{"compound": "AgCd2InS4", "space_group": "I-42m", "system": "Sr on Ag's site", "method": "HSE06", "(+1/0) donor level above the valence band [eV]": 1.74, "(+1/0) donor level below the conduction band [eV]": 0.03}
{"compound": "ordered Sn0.5Ge0.5Si2C2", "space_group": "No. 8", "system": "-1.2% equibiaxial strain in (010)", "method": "r2SCAN", "cell volume per atom [Å3/atom]": 13}
{"compound": "Fe2Mn2YLaP4", "space_group": "No. 21", "method": "MACE-MPA-0 (machine-learned potential)", "lowest zone-center optical phonon frequency (negative if imaginary) [cm^-1]": 95.00}
{"compound": "Zr4Sc8Cs3O8N8", "space_group": "No. 166", "method": "r2SCAN+rVV10", "ΔEf [eV/atom]": -2.7}
{"compound": "Sn3Ni4MgY2", "space_group": "No. 115", "method": "r2SCAN", "CIELAB lightness": 73, "CIE a*": 8, "CIELAB b*": 9, "CIELAB chroma C*": 12}
{"compound": "ordered CaCd0.5Zn0.5SeS", "space_group": "No. 25", "system": "superlattice, 1/1 stacking", "method": "PBEsol", "me* [m₀]": 0.22}
{"compound": "sinoite (Si2N2O)", "system": "defect pair of hydrogen at an interstitial site and the oxygen vacancy (H_{i}–V_{O})", "method": "r2SCAN", "remark": "v_O–H_i(+3) is lower with its parts further apart", "metastable (+3/+2) triple donor level above the valence band [eV]": -0.14}
{"compound": "SrAl2Sn2", "space_group": "I4/mmm", "method": "r2SCAN", "plasma frequency ωp [eV]": 6.40, "√⟨v_F²⟩ [×10⁵ m/s]": 11.4, "ρλ [×10⁻¹⁶ Ω m²]": 14.8, "minimum unscreened plasma frequency [eV]": 2.31, "largest intraband plasma frequency [eV]": 7.66, "ρ0λ along the best axis [×10⁻¹⁶ Ω m²]": 10.6}
{"compound": "hexagonal WC", "space_group": "No. 187", "method": "r2SCANh", "cell parameter a [Å]": 2.905, "c [Å]": 2.830, "observed": "a = 2.9, c = 2.828 Å (WC type)"}
{"compound": "NiPdCo2(100)", "space_group": "No. 119", "system": "5.4 Å thick layer", "method": "EAM (force field)", "γ_surf [J/m^2]": 1.9}
{"compound": "Co7V", "space_group": "No. 225", "system": "neutral vanadium-on-cobalt antisite defect (next to 12 Co), Co-rich environment, 32 atoms per supercell", "method": "r2SCAN+rVV10", "remark": "doubtful", "ΔEf [eV]": -0.4}
{"compound": "SnLaSr", "space_group": "No. 194", "method": "r2SCAN", "elastic stiffness C11 [GPa]": 68.5, "elastic stiffness C12 [GPa]": 43.8, "elastic stiffness C13 [GPa]": 15.9, "elastic stiffness C33 [GPa]": 71.1, "elastic stiffness C44 [GPa]": 23.1}
{"compound": "anti-Ruddlesden-Popper Na4OI2", "system": "electron transport", "method": "HSE06 + spin-orbit coupling", "maximum S²σ/τ at 300 K [×10¹⁰ W/(m K² s)]": 2.2, "maximum S²σ/τ at 600 K [×10¹⁰ W/(m K² s)]": 6.1, "maximum S²σ/τ at 900 K [×10¹⁰ W/(m K² s)]": 11}
{"compound": "Mo6WTa2(110)", "space_group": "No. 12", "system": "8.4 Å thick layer", "method": "r2SCAN", "γ_surf [J/m^2]": 3.4}
{"compound": "Bi2Sr", "space_group": "No. 11", "method": "r2SCAN+rVV10", "wavelength of the dip in reflectivity [nm]": 500, "reflectance at the dip minimum [%]": 53}
{"compound": "Al5CoHf", "space_group": "No. 123", "method": "PBEsol+DMFT", "theoretical electronic band gap [eV]": 0.0}
{"compound": "Ba3Ta2CrO9", "space_group": "P-3m1", "method": "r2SCAN+rVV10", "DOS within ~0.4 eV of EF [states/eV per atom]": 0.136, "spin polarisation of the electronic states near the Fermi level [%]": -69.99, "max. atomic spin moment ms [μB]": 2.306}
{"compound": "ordered In0.5Ga0.5P0.5Sb0.5", "space_group": "No. 156", "system": "+4.5% [0001]/[1-100] shear strain", "method": "TASK", "theoretical minimum direct energy gap [eV]": 0.723}
{"compound": "ScZnAgF6", "space_group": "No. 163", "method": "r2SCAN", "pressure derivative of the band gap [meV/GPa]": -57.7, "theoretical band gap volume deformation potential [eV]": 2.46, "theoretical logarithmic volume derivative of the minimum direct bandgap [eV]": 2.29, "K [GPa]": 42.6}
{"compound": "GaAu2La2(100)", "space_group": "No. 127", "system": "3.9 Å thick layer", "method": "r2SCAN", "DOS within ~0.2 eV of EF [states/eV per atom]": 0.949}
{"compound": "In2Cu6N", "space_group": "No. 225", "method": "r2SCAN", "cell volume per atom [Å3/atom]": 13}
{"compound": "RbCl2", "space_group": "I4/mmm", "system": "neutral Ar interstitial, 30-atom cell, Rb-rich", "method": "WC", "remark": "doubtful: it includes the strain energy of another functional's geometry", "ΔEf [eV]": 0.3}
{"compound": "C13H8ClCuN5O", "space_group": "No. 11", "method": "r2SCAN+rVV10", "Vzz(Cu) [×10²¹ V/m²]": -7.70, "EFG asymmetry parameter η at the Cu site": 0.58, "absolute value of eQV_zz/h at the copper nucleus [MHz]": 40.9, "position of the highest-frequency peak in the copper NQR spectrum [MHz]": 21.6, "Vzz(O) [×10²¹ V/m²]": -15.7, "EFG asymmetry parameter η at the O site": 0.15}
{"compound": "SiGe3 channel with an amorphous Si0.8Nb0.2O2.1 dielectric", "method": "dielectric-dependent PBE0", "remark": "a learned potential made the glass; this method failed its lab check", "theoretical insulator band gap [eV]": 7.524}